Compound & Space group & Theory & Result \\
\hline
LiCoSn$_{4}$ & I4/mcm & DFT-PBE & unit cell volume (24 atoms) 495.4 Å³ \\
Ge$_{4}$SnS$_{2}$Se$_{3}$ & R$\bar{3}$m & PET-OMat-S (machine-learned potential) & unit cell volume (hexagonal axes) 677.5 Å³; number of formula units Z 3; volume per atom 22.58 Å³ \\
SnGe9Si6 & P3m1 & PET-MAD-S 1.6 (machine-learned potential) & unit cell volume 359.2 Å³; number of formula units Z 1 \\
V$_{3}$Co$_{7}$ & C2/m & DFT-r2SCAN & unit cell volume 219.2 Å³; number of formula units Z 2; volume per atom 10.96 Å³ \\
CoPt$_{2}$Si$_{6}$ & P$\bar{3}$m1 & MACE-MPA-0 (machine-learned potential) & unit cell volume (Z = 1) 137.1 Å³ \\
PtV$_{2}$Se$_{6}$ & C2/m & r2SCAN+rVV10 & unit cell volume 365.2 Å³; number of atoms in the cell 18 \\
Cs4TlI4Cl & I4 & PET-OMAD-S (machine-learned potential) & unit cell volume (20 atoms) 1007 Å³; volume per atom 50.35 Å³ \\
Sb2O5 & C2/c & BEEF-vdW & unit cell volume 342.2 Å³; number of atoms in the cell 28; volume per atom 12.22 Å³ \\
Ba4SeS7 & P1 & WC & unit cell volume 348.5 Å³; number of formula units Z 1; volume per atom 29.04 Å³ \\
TaVO$_{5}$ & Pnma & DFT-r2SCAN & unit cell volume 460.3 Å³; number of atoms in the cell 28; volume per atom 16.44 Å³ \\
tricalcium tungstate & P2$_{1}$/c & DFT-r2SCAN & unit cell volume (Z = 2) 256.8 Å³; volume per atom 12.84 Å³ \\
NiAu$_{3}$O$_{6}$ & C2/c & r2SCAN+U & unit cell volume 668.4 Å³; number of atoms in the cell 40 \\
KPaAs$_{2}$ & R$\bar{3}$m & DFT-r2SCAN & unit cell volume (hexagonal axes) 359.8 Å³; number of atoms in the cell 12 \\
HfTeHBr & Cm & MACE-MPA-0+D3(BJ) (machine-learned potential) & unit cell volume 160.5 Å³; number of formula units Z 2; volume per atom 20.07 Å³ \\
ε-indium(II) selenide & - & MACE-MPA-0+D3(BJ) (machine-learned potential) & unit cell volume 241.5 Å³; number of atoms in the cell 8; volume per atom 30.19 Å³ \\
K2AgAuZrS4 & C222 & PET-OMat-S (machine-learned potential) & unit cell volume 485.6 Å³; number of formula units Z 2 \\